First-principles data

Calculations on orthorhombic magnesium silicon nitride (Pna2_1) with r2SCAN meta-GGA yield a hole effective mass along the c axis of 0.95 m0, a hole effective mass along the b axis of 2.0 m0 and an effective hole mass parallel to a of 3.2 m0.

Calculations on the SrMg2Sn2(100) surface (P4/nmm) (7.1 Å thick) with r2SCAN meta-GGA yield a surface electron affinity of 2.9 eV.

With MS-PBEl, we obtain for silicon substituting for aluminum (Si_{Al}) in Ag7Al (Fm-3m) (1 of 4 replaced) (remark: doubtful: it includes the strain energy of another functional's geometry) a substitution energy E_sub of 1.2 eV.

With r2SCAN meta-GGA, we obtain for Ti4Nb4Sn3 (I4/mmm) (remark: metallic, and in good metals electrons carry most of the heat) a Pugh ratio (K/G) of 2.44, a speed of sound (longitudinal) of 5.36 km/s, a vt of 2.76 km/s, an average elastic wave velocity vm of 3.09 km/s, a Debye temperature TD of 348 K and a minimum phonon thermal conductivity of 0.87 W/(m K).

Calculations on Tl2Cu2NpS4 (C2/m) with r2SCAN meta-GGA yield a zz component of the Tl electric-field-gradient tensor in its principal axis system of -3.88 ×10²¹ V/m², an EFG asymmetry (Tl) of 0.09, a zz component of the Cu electric-field-gradient tensor in its principal axis system of -1.11 ×10²¹ V/m², an EFG asymmetry (Cu) of 0.43, an absolute value of the nuclear quadrupole coupling constant of copper of 5.90 MHz and a max. NQR freq. (Cu) of 3.04 MHz.

Calculations on C15H15N3O5 (P-1) with r2SCAN+rVV10 yield an energy above the convex hull of 183 meV/atom, a cohesive energy per atom of 5.04 eV atom⁻¹ and a calculated density of 1.54 g/cc.

With DFT (PBEsol), we obtain for Fr3Cs3H2F4 (C2/m) an average ε∞ of 2.808 and a direction-averaged n(0) of 1.676.

Calculations on K2W3O9(TeO3) (P2_1/c) with r2SCAN shifted to the HSE06 gap yield a zero-frequency electronic refractive index of 2.06, an optical permittivity ε_opt of 4.22, a n at 589 nm of 2.12, a static electronic birefringence of 0.030, a birefringence at a wavelength of 589 nm of 0.029 and an Abbe coefficient of 21.